{"compound": "SrMo2Si2C", "space_group": "P4/mmm", "method": "BEEF-vdW", "unit cell volume (6 atoms) [Å³]": 100.1}
{"compound": "SrCaNI", "space_group": "No. 166", "method": "PBEsol", "cell volume (hexagonal axes, Z = 6) [Å³]": 575.3, "volume per atom [Å³]": 23.97}
{"compound": "hafnium tin oxide Hf2Sn3O10", "space_group": "No. 65", "method": "HSE06", "volume of the unit cell [Å³]": 735.6, "number of atoms in the cell": 60}
{"compound": "In2PSb", "space_group": "No. 115", "method": "LDA", "unit-cell volume [Å³]": 116.8, "number of formula units Z": 1}
{"compound": "Sc-Cu compound Sc5Cu3", "space_group": "No. 123", "method": "r2SCAN", "unit cell volume [Å³]": 153.0, "number of formula units Z": 1}
{"compound": "La3AlP", "space_group": "Pm-3m", "method": "PET-MAD-S 1.6 (machine-learned potential)", "unit cell volume [Å³]": 170.5, "number of formula units Z": 1}
{"compound": "Ni2SeTe2", "space_group": "No. 2", "method": "PBEsol", "unit cell volume [Å³]": 196.2, "number of atoms in the cell": 10}
{"compound": "Cs2MgSn3Se8", "space_group": "P212121", "method": "r2SCANh", "cell volume [Å³]": 1966, "number of atoms in the cell": 56}